We ran r2SCAN on MgHgBeS3 (Imm2) and found that its unit cell volume is 247.3 Å³ and its number of formula units Z is 2.
We ran PBEsol on GeScZr (P4/nmm, no. 129) and found that its unit cell volume is 120.9 Å³ and its number of atoms in the cell is 6.
When YC2 (I4/mmm) is calculated with PBE, the unit cell volume (6 atoms) is 67.40 Å³ and the volume per atom is 11.23 Å³.
We ran r2SCAN on Au3Pd4 (Immm, no. 71) and found that its unit cell volume is 224.0 Å³ and its number of formula units Z is 2.
We ran r²SCAN+rVV10 on ordered CdTe0.5Se0.5 (P-4m2, no. 115) and found that its unit cell volume (4 atoms) is 125.6 Å³.
When As4CdGa4S (R3m, no. 160) is calculated with r2SCAN, the unit cell volume (hexagonal axes) is 696.3 Å³, the number of atoms in the cell is 30 and the volume per atom is 23.21 Å³.
When NbSSe (P63mc, no. 186) is calculated with r²SCAN+rVV10, the unit cell volume (6 atoms) is 125.4 Å³.
When AsRhS (P213, no. 198) is calculated with HSE06, the unit cell volume is 192.4 Å³ and the number of formula units Z is 4.